HSE predicts that monoclinic CmB4O8 (C2/c, monoclinic) has a calculated gap of one spin of 6.58 eV.
HSE predicts that Cs4RbCd3F12 (Im-3m) has a calculated gap of one spin of 6.56 eV.
HSE predicts that monoclinic F8NpPu2 (C2/m, monoclinic) has a calculated gap of one spin of 4.04 eV.
HSE predicts that monoclinic Am2Br6Li (C2/m, monoclinic) has a calculated gap of one spin of 5.02 eV.
HSE gives monoclinic Co2Se4V (Cm, monoclinic) a calculated gap of one spin of 1.98 eV.
HSE predicts that tetragonal BaCd2F7 (I4/mmm, tetragonal) has a calculated gap of one spin of 6.43 eV.
HSE predicts that Ba2TiIrO6 (Fm-3m) has a calculated gap of one spin of 2.97 eV.
HSE predicts that NiPS (Pmn21) has a calculated gap of one spin of 1.38 eV.
HSE predicts that rhombohedral Ca4N8Pu3Ru (R-3m, rhombohedral) has a calculated gap of one spin of 2.29 eV.